First-principles data

Fe2MgO5 (space group Cmcm, orthorhombic), evaluated at temperature T = 600 K
functional: r2SCAN+U
lattice thermal conductivity κL of an individual 100 nm crystallite along the a axis: 2.7 W/(m K)
b-axis κph within one 100 nm crystallite: 3.0 W/(m K)
lattice thermal conductivity along the c axis within a single 100 nm grain: 3.5 W/(m K)

AlB3P3As (space group Pm, monoclinic)
functional: WC
harmonic mean of the directional hole effective masses: 0.357 m_e

Fm-3m Cu(110) on Fd-3m La2Hf2O7(110)
functional: r2SCAN+rVV10 with HSE06 band edges
remark: this method failed a lab check: a barrier's change between two metals on one substrate
n-SBH: 2.18 eV
p-SBH: 3.72 eV

AlMg5 (space group P1, triclinic)
functional: r2SCAN
remark: metallic, and in good metals electrons carry most of the heat
K/μ: 2.15
longitudinal sound velocity: 6.10 km/s
shear sound velocity: 3.27 km/s
Debye-averaged speed of sound: 3.65 km/s
ΘD: 392 K
minimal lattice thermal conductivity (k_min): 0.92 W/(m K)

IrSnGaS2 (space group Cm, monoclinic)
functional: r2SCAN
energy above the convex hull: 76 meV/atom
crystal binding energy relative to isolated atoms: 4.39 eV atom⁻¹
density ρ: 7.41 g/cm3
formation energy E_f calculated with spin–orbit coupling (SOC): -0.555 eV atom⁻¹

Zn2Er(001) slab (space group Imma, orthorhombic), terminated by 2 Zn, with Er beneath
functional: r2SCAN
work function: 4.16 eV

IrRh5Ti2 (space group Pbam, orthorhombic), 193Ir Mössbauer spectrum
functional: r2SCAN
isomer shift at Ir nuclei with respect to a metallic Ir absorber: 1.17 mm/s

RuK2Te3O12 (space group R-3m, rhombohedral)
functional: r2SCAN
net magnetization: 0.00 Bohr magnetons per atom